Th$_5$Sn$_3$B in P6$_3$/mcm, no. 193 was studied in GGA-PBEsol, where its cell volume (18 atoms) equals 486.9 Å³. Within LDA, MoSSe in P-3m1 is found to have a cell volume of 109.2 Å³, a number of formula units Z of 2 and a volume per atom of 18.20 Å³. Mg$_6$GeO$_8$ in Fm$\bar{3}$m, no. 225 was studied in MACE-MPA-0 (machine-learned potential), where its cell volume (60 atoms) equals 611.9 Å³. Within r²SCAN, RbAgSnCl6 in P312 is found to have a cell volume (Z = 1) of 288.9 Å³. Co$_2$LiSi in Fm$\bar{3}$m, no. 225 was studied in vdW-DF, where its cell volume equals 170.9 Å³ and its number of atoms in the cell equals 16. Within HSE, InNbO3 in P4mm is found to have a cell volume of 82.84 Å³ and a number of atoms in the cell of 5. BaNi$_3$As$_3$ in Pm$\bar{3}$n, no. 223 was studied in r²SCAN, where its cell volume equals 274.4 Å³ and its number of atoms in the cell equals 14. Ba2AlTaO6 in Fm-3m was studied in HSE, where its cell volume equals 504.0 Å³, its number of formula units Z equals 4 and its volume per atom equals 12.60 Å³. rock-salt HfB in Fm-3m was studied in GGA-PBE, where its cell volume (Z = 4) equals 113.4 Å³. Within PET-MAD-S 1.6 (machine-learned potential), In3GaNSb3 in Pm is found to have a cell volume (Z = 1) of 219.8 Å³. CaLa$_3$Ir$_2$ in Ibam, no. 72 was studied in r²SCAN, where its cell volume equals 720.2 Å³ and its number of formula units Z equals 4. Within LDA, GaBSb2 in P-6m2 is found to have a cell volume (4 atoms) of 105.1 Å³.